Computed values

CrPt4Pd3 (I4/mmm)
functional: DFT (PBEsol)
crystallographic density D_x: 16.52 g/cc
average distance from each atom to its closest neighbor: 2.701 Å
lattice parameter a: 3.867 Å
cell parameter along the c axis: 15.48 Å
average distance from the Cr site to its 12 nearest neighbors: 2.705 Å

SrB4S7 (Pmn21)
functional: DFT (r2SCAN)
square root of the a-axis mean-square displacement of Sr at 298 K: 0.118 Å
√⟨u_b²⟩ of Sr at 298 K: 0.112 Å
rms thermal displacement of Sr atoms parallel to c at 298 K: 0.118 Å
square root of the a-axis mean-square displacement of B at 298 K: 0.077 Å
√⟨u_b²⟩ of B at 298 K: 0.077 Å
rms thermal displacement of B atoms parallel to c at 298 K: 0.077 Å

antimonyl bromide (P4/nmm)
functional: PBEsol+U
remark: without LO-TO splitting
highest-frequency Γ mode without LO–TO splitting: 476 cm-1

Y6Bi2SbSe3 (C2/m)
functional: r²SCAN+rVV10
size of the Sb NMR quadrupolar coupling C_Q: 33.5 MHz
highest NQR transition frequency for Sb: 10.0 MHz